{"formula": "Ti2W2C3", "sg": "R-3m", "xc": "HSE06", "heat of formation [eV atom⁻¹]": -0.3}
{"formula": "LuBiO₃", "sg": "C2/c", "xc": "r2SCAN", "powder SHG coefficient [pm/V]": 0.00, "maximum SHG coefficient d for parallel pump and harmonic polarizations [pm/V]": 0.00}
{"formula": "calcium tetrafluoroborate", "sg": "C2/m", "case": "electrons as charge carriers", "xc": "HSE06 + SOC", "thermopower at 300 K for a doping level of 1e+18 cm⁻³ [uV/K]": -446, "thermopower at 300 K for a doping level of 1e+19 cm⁻³ [uV/K]": -253, "thermopower at 300 K for a doping level of 1e+20 cm⁻³ [uV/K]": -92, "thermopower at 300 K for a doping level of 1e+21 cm⁻³ [uV/K]": -22}
{"formula": "Zn₂PbAs₃", "sg": "Cm", "xc": "MACE-MPA-0 (machine-learned potential)", "G_Hill [GPa]": 15.94, "Hill Young's modulus EH [GPa]": 43.49, "Poisson's ratio νH in the Hill approximation": 0.364, "longitudinal wave velocity of the polycrystalline aggregate [km/s]": 3.510, "S-wave velocity of the polycrystalline material [km/s]": 1.622, "ΘD (elastic) [K]": 184.3}
{"formula": "Cs₃AuPb₄", "sg": "Pmmn", "case": "(010) face", "xc": "r2SCAN", "surface IP [eV]": 1.5}
{"formula": "Sc₄MgAg", "sg": "P4/mmm", "xc": "r2SCAN", "imaginary part of the interband dielectric function at 3 eV": 7.6, "imaginary part of the interband dielectric function at 5 eV": 4.3}
{"formula": "Ag₂MgSnSe₄", "sg": "I4̄", "xc": "r2SCAN+rVV10", "frequency-pressure slope of the highest phonon mode [cm-1/GPa]": 10.0, "mode gamma of the highest-energy phonon": 1.82, "smallest Gruneisen parameter of phonon modes at 50 cm-1 and above": -0.6, "bulk modulus [GPa]": 52}
{"formula": "La₂NiPt₄Si₃", "sg": "P4̄m2", "xc": "r2SCAN", "saturation magnetisation μ_0M_s [T]": 0.023, "spin polarization at EF [%]": -18}
{"formula": "MgZnSe2", "sg": "P-4m2", "case": "(112) surface, ending in MgZnSe2 over MgZnSe2", "xc": "r2SCAN+rVV10", "direction-averaged surface stress (tensile positive) [N/m]": 0.2}
{"formula": "Ge (110) (Fd3̄m) on top of AlInP₂ (100) (P4̄m2) [zincblende (110)], coincidence cell 3", "xc": "r2SCAN+rVV10 with dielectric-dependent hybrid r2SCAN band edges", "remark": "this method missed its lab check", "valence band offset Ev(film) − Ev(substrate) [eV]": 1.34, "conduction band offset Ec(film) − Ec(substrate) [eV]": -0.42}
{"formula": "diamond-cubic carbon", "case": "v_C-mediated B_C diffusion, q=-1, unpaired electrons: 2", "xc": "RPA+ on HSE06's orbitals", "remark": "The program warned of lost_moment; this method missed its lab check", "three-dimensional diffusion barrier [eV]": 4.25}
{"formula": "aluminium nitride", "case": "complex formed by a Zr-on-Al substitution and a B-on-Al substitution", "xc": "HSE06", "remark": "some electrons of B_Al–Zr_Al(-2) may be the host's own", "pair binding energy (energy released on pairing) for B_Al⁰ + Zr_Al¹⁻ + e⁻ → (B_Al-Zr_Al)²⁻ [eV]": 0.74}
{"formula": "Sr₂TiRuO₆", "sg": "Fm3̄m", "xc": "r2SCAN", "K0 [GPa]": 193}
{"formula": "K₂TiBr₄F₂", "sg": "C2/m", "xc": "r2SCAN+rVV10", "calculated Eg (direct) [eV]": 1.59}
{"formula": "Ta₂MoPt", "sg": "Fm3̄m", "xc": "r2SCAN", "electronic density of states near the Fermi level (within about 0.2 eV) [states/eV per atom]": 0.976, "⟨vF⟩ [10⁵ m/s]": 3.898}
{"formula": "TaNi₂ (110) (I4/mmm)/TiGa₃ (001) (I4/mmm) junction", "xc": "r2SCAN+rVV10", "work of interfacial separation [J/m2]": 3.80, "minimum interfacial distance [Å]": 2.46, "contact potential Vc [eV]": 0.58}